Calculations on ScIr(BO3)2 (#148) with r²SCAN yield a total magnetic moment per atom of 0.00 μB/atom. Calculations on BaCdPF (#166) with r²SCAN yield a total magnetic moment per atom of 0.00 μB/atom. With r²SCAN, we obtain for Tb2Au2Zn15 (#166) (remark: 4f moments left out) a total magnetic moment per atom of 0.00 μB/atom. Calculations on Al2Te3 (#9) with r²SCAN yield a total magnetic moment per atom of 0.00 μB/atom.